* Ca2AgZn16 [R3m]: r²SCAN mean Bader effective charge Q_B of Ca 1.36 e, mean Bader effective charge Q_B of Ag -0.41 e, mean Bader effective charge Q_B of Zn -0.14 e